First-principles data

Calculations on Fr$_2$I$_6$LiMo in Fm$\bar{3}$m, cubic with r²SCAN+U+rVV10 yield a ⟨V$_{Bader}$⟩(Fr) of 43.6 Å3, a ⟨V$_{Bader}$⟩(Li) of 4.3 Å3, a ⟨V$_{Bader}$⟩(Mo) of 16.9 Å3 and a ⟨V$_{Bader}$⟩(I) of 47.6 Å3. Calculations on C$_{14}$H$_9$F$_3$N$_4$O in P$\bar{1}$, triclinic with r²SCAN+rVV10 yield a ⟨V$_{Bader}$⟩(C) of 9.4 Å3, a ⟨V$_{Bader}$⟩(H) of 6.0 Å3, a ⟨V$_{Bader}$⟩(O) of 17.7 Å3, a ⟨V$_{Bader}$⟩(N) of 13.0 Å3 and a ⟨V$_{Bader}$⟩(F) of 14.7 Å3. Calculations on Bi$_4$CaLa$_3$ in Pm$\bar{3}$m, cubic with r²SCAN+rVV10 yield a ⟨V$_{Bader}$⟩(Ca) of 15.9 Å3, a ⟨V$_{Bader}$⟩(La) of 25.2 Å3 and a ⟨V$_{Bader}$⟩(Bi) of 48.9 Å3. With r²SCAN+rVV10, we obtain for Ba2CdS2I2 in I4/mmm a ⟨V$_{Bader}$⟩(Ba) of 28.2 Å3, a ⟨V$_{Bader}$⟩(Cd) of 16.6 Å3, a ⟨V$_{Bader}$⟩(S) of 27.9 Å3 and a ⟨V$_{Bader}$⟩(I) of 50.8 Å3.